Computed values

At the r²SCAN+rVV10 level, rhombohedral SrBa2As (R3m, No. 160) shows a plasma energy of 0.95 eV, a Fermi velocity vF (rms) of 2.24 ×10⁵ m/s, a figure of merit ρ0λ of 132 ×10⁻¹⁶ Ω m², a plasma frequency along the direction where it is lowest of 0.79 eV, a max. plasma freq. of 1.02 eV and a ρλ product along the best axis of 114 ×10⁻¹⁶ Ω m².
At the DFT-r2SCAN level, monoclinic Pb3GeO5 (P21, No. 4) (remark: signs depend on the cell's orientation) shows a piezoelectric charge constant (d34) of -8.6 pC/N and a piezoelectric charge constant (d36) of 4.4 pC/N.
According to r²SCAN+SOC, CaMn2As2 (P-3m1) (+1% biaxial strain in the (0001) plane) (remark: not the ground state) has a DOS near EF (about ±0.2 eV) of 0.267 states/eV per atom, a largest local magnetic moment (spin contribution) of 4.380 Bohr magnetons and a maximum absolute local orbital moment of 0.006 Bohr magnetons.
According to r²SCAN+U, monoclinic Ce2TlLiBr8 (P2/m, No. 10) has a magnitude of the Ce spin magnetic moment with spin-orbit coupling of 1.00 Bohr magnetons.